First-principles data

1. trigonal LaMg2Ge2 (space group P-3m1): GGA-PBEsol cell volume V 122.3 Å³, number of atoms in the cell 5